Computed values

With r2SCAN+rVV10, we obtain for PdZrTe2 (P3m1) a hole effective mass mh* in the (001) plane of 0.54 m₀ and a mh* along c of 0.21 m₀.
Calculations on Sr3BiGaO6 (P2_1/c, monoclinic) with r2SCAN yield an effective mass of holes in the a direction of 0.81 m₀ and an effective mass of holes along c* of 1.2 m₀.
With r2SCAN+rVV10, we obtain for C11H10BrN3O (P-1) a mh* (27° from a) of 12 m₀ and a hole effective mass at 21° from [11−1] of 30 m₀.
With r2SCAN+U, we obtain for MgCo4O8 (C2/m) a hole effective mass at 13° from the a* axis of 1.7 m₀, a mh* (13° from c) of 3.4 m₀ and a m*h,b of 5.0 m₀.
Calculations on K2PaTaO6 (P4mm, tetragonal) with r2SCAN yield a hole effective mass mh* in the (001) plane of 1.8 m₀.
With r2SCAN+rVV10, we obtain for Sb2TeSe2 (R-3m, rhombohedral) a hole effective mass mh* in the (001) plane of 0.29 m₀ and a mh* along c of 0.62 m₀.
With r2SCAN+rVV10, we obtain for K2NpTe3 (C2/m, monoclinic) a hole effective mass at 7° from the a* axis of 4.3 m₀, a mh* (7° from c) of 5.7 m₀ and a m*h,b of 6.7 m₀.
With r2SCAN+rVV10, we obtain for C4H6N6O6 (P-1) a hole effective mass at 11° from [1−11] of 1.5 m₀, a mh* (30° from a) of 2.4 m₀ and a hole effective mass at 12° from [111] of 5.2 m₀.
Calculations on C16H12CuN4O4 (C2/c, monoclinic) with r2SCAN+rVV10 yield a mh* along c of 1.3 m₀.
Calculations on Zn3AsP (P2_1/m, monoclinic) with r2SCAN yield a hole effective mass at 20° from [101] of 0.11 m₀, a m*h,b of 0.63 m₀ and a hole effective mass at 3° from [10−1] of 1.2 m₀.
With r2SCAN, we obtain for CsSr2GaO4 (Cmcm, orthorhombic) an effective mass of holes in the a direction of 2.6 m₀, a mh* along c of 4.8 m₀ and a m*h,b of 18 m₀.
Calculations on Mn2O(PO4) (C2/c, monoclinic) with r2SCAN+U yield a hole effective mass along [10−1] of 5.3 m₀ and a m*h,b of 36 m₀.